* LiNiO2(10-1) (C2/m): r²SCAN E_vac − E_VBM 5.2 eV